{"formula": "RbTiO2F", "sg": "P4/mmm", "xc": "r2SCAN+rVV10", "cell volume V [Å³]": 63.25, "number of atoms in the cell": 5, "volume per atom [Å³]": 12.65}